[r2SCAN] Al₃Ga₂Ba₅Ge in No. 187: energy above hull = 0.0 meV/atom, cohesive energy = 3.26 eV/atom, states at Fermi level = 0.24 per eV per atom, unenhanced Sommerfeld coefficient = 6.3 mJ/(mol K²), density = 4.85 g/cm³
[r2SCAN] FePd6Pt in P4/mmm: energy above hull = 35 meV/atom, cohesive energy = 4.46 eV/atom, states at Fermi level = 0.97 per eV per atom, unenhanced Sommerfeld coefficient = 18.40 mJ/(mol K²), density = 12.54 g/cm³, formation energy with spin-orbit coupling = -0.095 eV/atom